DFT results

With DFT (r2SCAN), we obtain for Pb3Mn3(TeO6)(PO4)2 (P321) (remark: with a gain too small to trust) a twist rate of the spin spiral of 123 ° per nm, a spin-spiral period of 29 angstrom and an angle away from parallel or antiparallel alignment for the spiral's nearest rotating spins of 60 °.